{"compound": "Ag1 Cl1 I1", "space_group": "C2/m", "method": "r2SCAN+rVV10", "Ag 4d electron count per atom (filled states)": 9.7, "occupied Ag 4d band center relative to the Fermi level [eV]": -3.52, "I 5p electron count per atom (filled states)": 5.1, "occupied I 5p band center relative to the Fermi level [eV]": -2.63, "Cl 3p electron count per atom (filled states)": 5.6, "occupied Cl 3p band center relative to the Fermi level [eV]": -2.88}
{"compound": "ordered Hf0.25Ti0.75C", "space_group": "Pm-3m", "method": "r²SCAN", "density of states at the Fermi energy [per eV per atom]": 0.11}
{"compound": "Cd1 Mg1 O6 W1 Zn1", "space_group": "R3", "method": "EV93", "mean clamped-ion dielectric constant": 4.723, "long-wavelength refractive index n_∞ averaged over polarisation directions": 2.173, "signed birefringence (n_ε − n_ω)": -0.057}
{"compound": "Ca4 Mg1 Sr15", "space_group": "P4/mmm", "method": "r²SCAN", "bulk modulus B [GPa]": 12.9}
{"compound": "Cs2 O5 Rb2 Sb2", "space_group": "Cm", "method": "HSE06", "calculated band gap [eV]": 3.91}
{"compound": "BaCuV2O7", "space_group": "Pnma", "method": "r²SCAN", "stiffness coefficient c11 [GPa]": 122, "stiffness coefficient c12 [GPa]": 35.1, "stiffness coefficient c13 [GPa]": 44.3, "stiffness coefficient c22 [GPa]": 176, "stiffness coefficient c23 [GPa]": 65.9, "stiffness coefficient c33 [GPa]": 179}
{"compound": "O6 Si1 Zn4", "space_group": "P3", "system": "carriers: electrons", "method": "PBEsol, with HSE06's band energies", "acoustic phonon contribution to electron resistivity (to the nearest 5%) [%]": 5, "conduction-band density-of-states mass from the HSE06 band structure [m_0]": 0.35}
{"compound": "Ce1 Cu1 S3 Tl1", "space_group": "Cmcm", "method": "HSE06", "calculated band gap [eV]": 1.51}
{"compound": "CsAu", "space_group": "Pm-3m", "system": "at 2 GPa", "method": "rSCAN", "calculated lowest direct bandgap [eV]": 1.460}
{"compound": "VO2(M2)", "space_group": "C2/m", "system": "O 1s core level", "method": "r2SCAN+U", "binding energy with respect to the top of the valence band [eV]": 528.71}
{"compound": "α-Al2O3", "space_group": "R-3c", "system": "Sn on Al's site, in the growth that favours it most", "method": "r2SCAN with HSE06 band edges", "remark": "further charges may be stable", "formation energy at the VBM for charge state +1 [eV]": -2.06, "formation energy at the VBM for charge state 0 [eV]": 3.90, "formation energy at the VBM for charge state -1 [eV]": 9.76}
{"compound": "Ge1 Sc4 Te3", "space_group": "I4/mmm", "method": "r²SCAN", "bandgap calculated with spin–orbit coupling (SOC) [eV]": 0.00}
{"compound": "InGaAs2O8", "space_group": "P-1", "method": "LDA", "cell volume per atom [A^3/atom]": 10.1}
{"compound": "Ir1 La6 Zn5", "space_group": "Cmmm", "method": "r²SCAN", "La 5d electron count per atom (filled states)": 2.6, "occupied La 5d band center relative to the Fermi level [eV]": -1.86, "La 4f electron count per atom (filled states)": 0.2, "occupied La 4f band center relative to the Fermi level [eV]": -1.25, "Ir 5d electron count per atom (filled states)": 8.0, "occupied Ir 5d band center relative to the Fermi level [eV]": -2.52}
{"compound": "Ge0.7Al0.3O1.85/GaN gate stack", "method": "r2SCAN with hybrid band edges", "remark": "a learned potential made the glass; this method failed a lab check: barrier for electrons", "conduction-band offset (insulator minus the semiconductor) [eV]": 1.619}
{"compound": "MnNi5", "space_group": "Cmmm", "system": "compare: mixture", "method": "PBEsol against the same mixture relaxed again", "formation energy with respect to competing phases (PBEsol) [meV/atom]": 6}